At the r2SCAN level, marcasite-type NaO₂ shows a hole mass (along a) of 9.4 m_e, a hole mass (along b) of 12 m_e and a hole mass (along c) of 28 m_e.
According to r²SCAN+U+rVV10, MnGaBrCl₄ in C2/m, monoclinic has a hole mass (at 17° from the normal to the ab plane) of 6.9 m_e, a hole mass (along b) of 8.3 m_e and a hole mass (at 17° from a) of 34 m_e.
According to r²SCAN+rVV10, Rb₂TiSe₃ in Cmcm, orthorhombic has a hole mass (along c) of 0.21 m_e, a hole mass (along b) of 2.5 m_e and a hole mass (along a) of 30 m_e.
According to r²SCAN+rVV10, Cs2NaAs in P63/mmc has a hole mass (in the ab plane) of 3.3 m_e and a hole mass (along c) of 8.9 m_e.
According to r²SCAN+rVV10, CsTiSeS₂ in P1̄, triclinic has a hole mass (at 5° from c) of 0.73 m_e, a hole mass (at 9° from [1−10]) of 2.5 m_e and a hole mass (at 22° from the normal to the bc plane) of 9.2 m_e.
At the r²SCAN+U level, Co3Mn3Sn2O16 in Cm shows a hole mass (along a) of 11 m_e and a hole mass (along b) of 34 m_e.
According to r2SCAN, Rb₄Bi₂O₅ in Cm, monoclinic has a hole mass (at 9° from a) of 6.0 m_e, a hole mass (along b) of 12 m_e and a hole mass (at 9° from the normal to the ab plane) of 16 m_e.
According to r²SCAN+rVV10, C₇H₆BNO₃ in P2₁/c, monoclinic has a hole mass (at 15° from [10−1]) of 19 m_e and a hole mass (along b) of 22 m_e.
According to r2SCAN, Ga(SeH)Se in Pna2₁, orthorhombic has a hole mass (along a) of 0.42 m_e, a hole mass (along b) of 2.2 m_e and a hole mass (along c) of 2.9 m_e.
According to r²SCAN+U, Li₃Ni₂(CO₃)₄ in P1, triclinic has a hole mass (at 10° from [01−1]) of 23 m_e and a hole mass (at 19° from the normal to the bc plane) of 50 m_e.
According to r²SCAN+rVV10, CsCdGaBr₄ in P2₁/m, monoclinic has a hole mass (along a) of 0.50 m_e, a hole mass (along b) of 7.2 m_e and a hole mass (normal to the ab plane) of 15 m_e.
According to r²SCAN+rVV10, Tl₂NdPmSe₄ in P2/m, monoclinic has a hole mass (normal to the ab plane) of 0.19 m_e, a hole mass (along a) of 0.38 m_e and a hole mass (along b) of 0.39 m_e.
At the r²SCAN+rVV10 level, Ba2PdBr6 in P21/c shows a hole mass (along b) of 5.3 m_e, a hole mass (at 19° from c) of 6.0 m_e and a hole mass (at 19° from the normal to the bc plane) of 9.3 m_e.
At the r2SCAN level, NaSr2ReO6 in P21/c shows a hole mass (along b) of 7.2 m_e, a hole mass (at 16° from c) of 27 m_e and a hole mass (at 16° from the normal to the bc plane) of 39 m_e.
According to r²SCAN+U+rVV10, NH4MnCl3 in P21/c has a hole mass (at 2° from a) of 1.8 m_e, a hole mass (at 2° from the normal to the ab plane) of 14 m_e and a hole mass (along b) of 30 m_e.
At the r²SCAN+rVV10 level, CsTl₂SrCl₅ in Immm, orthorhombic shows a hole mass (along c) of 0.50 m_e, a hole mass (along b) of 2.8 m_e and a hole mass (along a) of 5.8 m_e.